Calculated properties

| Crystal | Symmetry | Case | Method | Remark | Result |
|---|---|---|---|---|---|
| Lu4Hf3O12 | No. 2 | - | r2SCAN meta-GGA | - | m*_DOS (electrons) 1.3 m_e; effective density of states in the conduction band at 300 K 3.8e+19 per cm³; CB1–CB2 separation 0.19 eV; hole effective mass mh* 12 m_e; density-of-states mass md* for holes 11 m_e; VB effective density of states at 300 K 9.7e+20 per cm³ |
| delafossite CuRhO2 | R-3m | at 300 K | r2SCAN meta-GGA | - | phonon thermal conductivity in the a direction inside one 100 nm grain 35 W m-1 K-1; κL ∥ b (within one 100 nm grain) 35 W m-1 K-1; lattice thermal conductivity κL of an individual 100 nm crystallite along the c axis 33 W m-1 K-1 |
| Ba2Au4Ge3Sb | No. 115 | - | r2SCAN meta-GGA | - | bare plasma frequency ωpl 4.12 eV; square root of the mean-square Fermi velocity 6.04 ×10⁵ m/s; λ × ρ0 19.1 ×10⁻¹⁶ Ω m²; ħω_p,min 2.77 eV; ωp,max 4.65 eV; resistivity–mean free path product along the best axis 15.0 ×10⁻¹⁶ Ω m² |
| C2H4K2N8O2 | No. 14 | - | r²SCAN+rVV10 | - | electric field gradient (EFG) Vzz at oxygen nuclei -13.0 ×10²¹ V/m²; quadrupole asymmetry parameter for oxygen 0.76; absolute value of the nuclear quadrupole coupling constant of oxygen 8.08 MHz; O NQR frequency ν_NQR (highest line) 2.22 MHz |
| triclinic zinc molybdenum oxide | - | - | PBE0 | of the electrons alone, at long wavelengths | refractive index 1.80; birefringence Δn 0.0529 |
| YSc2In3 | No. 123 | - | DFT (PBEsol) | - | electron-phonon resistivity at 300 K 40.6 μΩ-cm |
| TlNpTiO6 | No. 149 | - | r2SCAN meta-GGA | - | energy above the convex hull 112 meV per atom; E_coh per atom 5.66 eV/atom; ρ_calc 6.44 g/cm3; spin-orbit-corrected formation energy per atom -2.550 eV/atom |
| Fe3RuCu2Al6 | I4mm | - | PET-OMat-S (machine-learned potential) | - | Hill shear modulus 84.61 GPa; E_VRH 214.1 GPa; highest zone-center phonon frequency of the computed cell 369.3 cm⁻¹; E_mix (ref. Fe2CuAl3 and Ru2CuAl3, both P4/mmm) 10.85 meV per atom; ν (Hill average) 0.265; longitudinal sound velocity vl (polycrystalline) 6.573 km s⁻¹ |